Simulation summary

- tetragonal gallium antimonate (I41md, no. 109): DFT-r2SCAN energy above the hull (EAH) 0.0 meV per atom, atomization energy per atom 4.59 eV/atom, crystallographic density Dx 6.58 g/cc, DFT+SOC formation energy -1.790 eV/atom; vs experiment: GaSbO4 (tetragonal, P42/mnm): density 6.54 g/cm³ (powder, experimental density)